Ta₃Ti₅ (space group R32, #155) | MACE-MPA-0 (machine-learned potential) | G_H 26.40 GPa | polycrystalline Young's modulus (Hill) 74.15 GPa | elastic constant C11 164.3 GPa | elastic constant C12 123.2 GPa | elastic constant C13 105.5 GPa | elastic constant C33 163.9 GPa